Simulation summary

* Nb2Te9 in P-1: r2SCAN+rVV10 elastic stiffness C45 0.5 GPa, elastic stiffness C46 1.6 GPa, elastic stiffness C56 5.4 GPa
* ZnSe<sub>0.6875</sub>S<sub>0.3125</sub>/Mg<sub>0.4375</sub>Hg<sub>0.5625</sub>S heterojunction grown on GaAs(001): HSE06 with spin–orbit coupling CBM of Mg0.4375Hg0.5625S relative to ZnSe0.6875S0.3125 -1.075 eV, VBM of ZnSe0.6875S0.3125 relative to Mg0.4375Hg0.5625S 0.378 eV, calculated band gap of ZnSe0.6875S0.3125 2.455 eV, calculated band gap of Mg0.4375Hg0.5625S 1.757 eV
* tetragonal Al1 In1 Te4 Zn1 in I-4: r2SCAN with spin–orbit coupling VB split-off energy 0.80 eV, valence-band spin splitting 0.00 meV, spin-splitting coefficient α<sub>VB</sub> 0.17 eV Å, CB spin splitting 0.00 meV, linear spin-splitting coefficient of the conduction band 0.21 eV Å
* cubic Cu1 Se4 V2 in Fd-3m: DFT (r2SCAN) largest local moment 1.73 Bohr magnetons, spontaneous magnetization 0.26 T, magnitude of the spin polarization at the Fermi level 80 %, energy of the lowest non-ferromagnetic order relative to the ferromagnetic state 23 meV per magnetic atom
* Ba3Rh2O9 in R-3c, at 300 K: DFT (r2SCAN) a-axis lattice thermal conductivity of a single 100 nm grain 1.8 W/m-K, lattice contribution to the thermal conductivity along b within one grain of size 100 nm 1.8 W/m-K, intragrain lattice thermal conductivity along c for a grain size of 100 nm 1.8 W/m-K
* orthorhombic Co1 Mn5 in Cmmm: DFT (r2SCAN) highest phonon frequency ω<sub>max</sub> 260 cm-1, mean phonon frequency 176 cm-1, Debye temperature from the mean phonon frequency 338 K, width of the largest phonon bandgap 0 cm-1, zero-point energy (ZPE) 32.8 meV/atom, specific heat at constant volume at 298 K 0.421 J/(g K)
* TaNi<sub>3</sub> contact to α-Ga<sub>2</sub>O<sub>3</sub> (11-20): r2SCAN with HSE06 band edges (remark: this method failed its lab check) barrier height Φ<sub>Bn</sub> 0.52 eV, barrier height Φ<sub>Bp</sub> 4.10 eV
* tetragonal ordered Zr<sub>0.5</sub>Ti<sub>0.5</sub>Pd in P4/mmm, (001) in-plane biaxial strain of -1%: HSE03 electronic density of states near the Fermi level (within about 0.2 eV) 0.661 states/eV per atom, average Fermi velocity 4.799 10⁵ m/s